Simulation summary

When Y2AuTe (space group Cmcm) is calculated with r²SCAN, the magnetic moment per formula unit is 0.00 μB.

When orthorhombic titanium orthosilicate (space group Imm2, no. 44) is calculated with HSE, the net magnetic moment is 0.00 μB per formula unit.

We ran GGA-PBE on hexagonal Mn6CBi4 (space group P63/mmc, no. 194) (remark: another spin order may be lower) and found that its net moment per formula unit is 18.87 μB.

When V5Sn (space group Cmmm) is calculated with r²SCAN, the net magnetic moment is 0.00 μB/formula unit.

When cubic Ba2MgF6 (space group Fm-3m, no. 225) is calculated with HSE, the magnetic moment is 0.00 μB/formula unit.

We ran r²SCAN+rVV10 on Ba2FeWO6 (space group Fm-3m) and found that its magnetic moment is 4.0 μB per formula unit.

We ran r²SCAN on rhombohedral Co3Al2Ge2 (space group R-3m, no. 166) and found that its magnetic moment per formula unit is 0.00 μB.

We ran vdW-DF-C09 on rhombohedral NiPt (space group R-3m, no. 166) and found that its total spin moment is 0.92 μB/formula unit.

We ran r²SCAN on tetragonal CuHg2InS4 (space group I-42m, no. 121) and found that its magnetic moment per formula unit is 0.00 μB.

We ran r²SCAN on tetragonal CaMnSn (space group P4/nmm, no. 129) and found that its net magnetic moment is 0.00 μB per formula unit.

When tetragonal MgZrAg2 (space group P4/mmm, no. 123) is calculated with r²SCAN, the magnetic moment per formula unit is 0.86 μB.

We ran r²SCAN on Bi2FeAlO6 (space group P21) and found that its magnetic moment per formula unit is 0.00 μB.

We ran r²SCAN on Nowotny–Juza lithium zinc arsenide and found that its total magnetic moment per formula unit is 0.00 μB.

We ran DFT-LDA on CeN (space group Fm-3m) and found that its total magnetic moment is 0.00 μB/formula unit.

When PbMg2ZrO6 (space group R3) is calculated with r²SCAN, the magnetic moment is 0.00 μB/formula unit.

We ran r²SCAN+rVV10 on tetragonal Sc(AsF6)F2 (space group P42/m, no. 84) and found that its total magnetic moment is 0.00 μB/formula unit.

We ran r²SCAN+rVV10 on CoSeBr2 (space group Immm) and found that its total spin moment per formula unit is 0.00 μB.

We ran r²SCAN on monoclinic SiBN2H (space group P21, no. 4) and found that its net moment per formula unit is 0.00 μB.

When hexagonal LiZn4AsSe3 (space group P63mc, no. 186) is calculated with HSE06+D3, the total magnetic moment per formula unit is 0.00 μB.

When orthorhombic CaTi2O5 (space group Cmcm, no. 63) is calculated with r²SCAN, the net moment per formula unit is 0.00 μB.

When hexagonal NaGa2 (space group P6/mmm, no. 191) is calculated with GGA-PBE, the net magnetic moment is 0.00 μB/formula unit.

When trigonal Li2ReI6 (space group P-31m, no. 162) is calculated with DFT-LDA (remark: not the ground state), the net magnetic moment is 3.00 μB per formula unit.

We ran r²SCAN on monoclinic Ba2CaY2C3 (space group C2/m, no. 12) and found that its total magnetic moment is 0.00 μB per formula unit.

We ran GGA-PBEsol on rhombohedral La2GaFeO6 (space group R-3, no. 148) (remark: not the ground state) and found that its total magnetic moment per formula unit is 5.00 μB.

We ran r²SCAN on orthorhombic molybdenum difluoride dioxide (space group Fmm2, no. 42) and found that its net magnetic moment is 0.00 μB per formula unit.

We ran BEEF-vdW on rhombohedral MgTi3Fe8 (space group R3m, no. 160) (remark: doubtful; another spin order may be lower) and found that its total magnetic moment per formula unit is 12.10 μB.

When Co3O2F4 (space group C2/m) is calculated with r²SCAN, the total magnetic moment is 3.00 μB/formula unit.

We ran r²SCAN on trigonal W2Re (space group P-3m1, no. 164) and found that its total spin moment per formula unit is 0.00 μB.

When rhombohedral Ti11B24As (space group R-3m, no. 166) is calculated with r²SCAN, the magnetic moment is 0.00 μB per formula unit.

We ran BEEF-vdW on tetragonal MnCu3In4 (space group I4/mmm, no. 139) (remark: another spin order may be lower) and found that its magnetic moment is 3.17 μB per formula unit.

When monoclinic Ca3PdSi3 (space group C2/m, no. 12) is calculated with r²SCAN, the magnetic moment is 0.00 μB per formula unit.

When tetragonal Ti2AgAu3Ga2 (space group P4mm, no. 99) is calculated with HSE (remark: another spin order may be lower), the net magnetic moment is 2.40 μB per formula unit.